Calculated properties

| Formula | Space group | Theory | Result |
|---|---|---|---|
| rhombohedral MgSi(BO3)2 | R-3, No. 148 | HSE06 | calculated smallest valence-to-conduction band separation at the same k-point 8.05 eV; calculated band gap in the presence of spin-orbit coupling 7.79 eV |
| K2Fe(SO4)2·6H2O Tutton salt | - | HSE06 | calculated smallest valence-to-conduction band separation at the same k-point 4.35 eV |